DFT (r2SCAN) gives Y₆Ni₂Ge (#71) a plasma frequency of 1.65 eV, a √⟨v_F²⟩ of 1.65 ×10⁵ m/s, a product of electrical resistivity ρ and carrier mean free path λ of 33.8 ×10⁻¹⁶ Ω m², a minimum plasma energy ħω_p of 1.59 eV, an ω_p,max of 1.68 eV and a resistivity × MFP along the best axis of 33.1 ×10⁻¹⁶ Ω m².
DFT (r2SCAN) predicts that Mg2ZrAl (P4/mmm) has a rigidity modulus of 53.1 GPa, a Young's modulus of elasticity of 129 GPa, a Poisson's ratio ν of 0.21, a density of 3.47 g/cm3, a bulk modulus B of 73.9 GPa and a universal anisotropic index of 0.85.